Calculated properties

[r²SCAN+D3(BJ)] triclinic C3Se8 in P-1, at 2 GPa: a = 4.258 Å, lattice parameter b = 9.551 Å, c-axis length = 12.01 Å, calculated density = 4.704 g/cm^3, mean nearest-neighbour (NN) spacing = 1.902 Å, minimum first-shell distance around C = 1.352 Å
[r²SCAN+rVV10] TaMnFe2OsGe in Cmc21, (100) surface: work function = 4.22 eV
[r²SCAN] Ta5Al3B in P63/mcm (remark: metallic, and in good metals electrons carry most of the heat): B/G ratio = 1.41, longitudinal wave speed cL = 5.67 km/s, shear sound velocity = 3.42 km/s, Debye-averaged speed of sound = 3.79 km/s, Debye temp. = 451 K, lower limit of lattice thermal conductivity = 1.1 W/mK
[r²SCAN] Ti6Ru5Ir in Immm: CIE L* = 81, a* value = 2, b* value = -3, CIELAB chroma = 4
[r²SCAN] tetragonal Fe2Pd9Te in P4/mmm: unsigned on-site spin magnetic moment (Fe, w/ SOC) = 3.60 μB
[r²SCAN] cubic YMgPtZn in F-43m: elastic modulus c11 = 122 GPa, elastic modulus c12 = 76.7 GPa, elastic modulus c44 = 32.7 GPa
[r²SCAN] tetragonal Mg5Pd4Cu in P4/mmm: abs. cross section per particle volume (small sphere in water, 400–700 nm) = 29 μm²/μm³, abs. cross section per particle volume (small sphere in water, 700–1350 nm) = 2.3 μm²/μm³
[r²SCAN+rVV10 with HSE06 band edges] KF (100) (Fm-3m)/KErS2 (10-14) (R-3m) junction (remark: 4f levels left out): hole barrier from the film into the substrate = -4.46 eV, electron barrier from the substrate into the film = 0.74 eV
[rev-vdW-DF2] trigonal TlSiS3 in P-31m: lowest zone-center optical phonon frequency (negative if imaginary) = 52.48 cm^-1
[r²SCAN] Y3Fe7B2 in R-3m: ωp = 1.02 eV, rms band velocity at the Fermi level = 1.36 ×10⁵ m/s, product of resistivity and mean free path = 69.3 ×10⁻¹⁶ Ω m², smallest intraband plasma frequency = 0.72 eV, maximum Drude plasma frequency = 1.13 eV, ρλ product along the best axis = 57.2 ×10⁻¹⁶ Ω m²
[HSE06 + SOC] hexagonal ordered Sr0.5Ca0.5P in P-62m, electrons in the conduction band: S (600 K, doping 1e+18 cm⁻³) = -626 μV/K, S (600 K, doping 1e+19 cm⁻³) = -431 μV/K, S (600 K, doping 1e+20 cm⁻³) = -260 μV/K, S (600 K, doping 1e+21 cm⁻³) = -123 μV/K
[r²SCAN] rhombohedral La2PdPt6B in R-3m: formation energy per atom = -0.86 eV/atom
[r²SCAN] monoclinic SrHfGe2O7 in C2: elastic modulus c44 = 70.4 GPa, elastic modulus c55 = 81.3 GPa, elastic modulus c66 = 50.0 GPa, elastic modulus c15 = -4.7 GPa, elastic modulus c25 = 41.9 GPa, elastic modulus c35 = 25.3 GPa
[r²SCAN+rVV10] Sn2TeSe3 in Pm: nearest-neighbour bond length d(Sn–Se) = 2.71 Å, nearest-neighbour bond length d(Sn–Te) = 2.89 Å
[r²SCAN] orthorhombic CaSnGe in Cmcm: Vzz(Ge) = -13.2 ×10²¹ V/m², (Vxx − Vyy)/Vzz at the Ge site = 0.70, Ge quadrupolar coupling magnitude = 62.4 MHz, frequency of the uppermost Ge NQR line = 9.97 MHz
[r²SCAN] monoclinic CsLiCrO4 in P21/c: centre of the most intense infrared absorption band = 907 cm^-1, absolute infrared intensity of the most intense band = 708 km/mol, summed IR intensity ΣI_IR = 3292 km/mol, maximum polar-mode LO frequency ωLO = 1008 cm^-1